Simulation summary

| compound | space group | method | magnetic moment [μB/formula unit] |
|---|---|---|---|
| GdCl3 | R-3c | DFT (r2SCAN) | 0.00 |